{"formula": "BaBiO(BO3)", "sg": "C2/m", "xc": "r2SCAN", "magnetic moment [μB per formula unit]": 0.00}
{"formula": "ScHf6N8", "sg": "Fm-3m", "xc": "r2SCAN", "total spin moment [μB per formula unit]": 0.00}
{"formula": "Cu6Zn3Sn3Se4S8", "sg": "Cm", "xc": "r2SCAN", "magnetic moment per formula unit [μB]": 0.00}
{"formula": "ReZrSe4", "sg": "Cmmm", "xc": "r²SCAN+rVV10", "remark": "another spin order may be lower", "total spin moment [μB/formula unit]": 1.86}
{"formula": "Tl3NbS4", "sg": "I-43m", "xc": "r²SCAN+rVV10", "total magnetic moment [μB per formula unit]": 0.00}
{"formula": "CdCl2-type cobaltous chloride", "sg": "R-3m", "xc": "r²SCAN+rVV10", "remark": "other calculations of this phase find no net moment", "net magnetic moment per f.u. [μ_B]": 3.0}
{"formula": "NaLi4CuSb2", "sg": "R3m", "xc": "r2SCAN", "total magnetic moment [μB per formula unit]": 0.00}
{"formula": "Li2CoCl4", "sg": "Cmmm", "xc": "r²SCANh", "remark": "other calculations of this phase find no net moment", "total magnetic moment [μB/formula unit]": 3.00}
{"formula": "(SBrF2)(AsF6)", "sg": "P1", "xc": "r²SCAN+D4", "net moment [μB/formula unit]": 0.00}
{"formula": "V3SnO8", "sg": "P2", "xc": "HSE06", "net magnetic moment [μB/formula unit]": 3.0}
{"formula": "high-temperature cubic rubidium perchlorate", "xc": "rev-vdW-DF2", "net moment [μB/formula unit]": 0.00}
{"formula": "LiCa3OsO6", "sg": "R-3c", "xc": "revPBE+D3", "remark": "in its own antiferromagnetic order", "magnetic moment [μB per formula unit]": 0.00}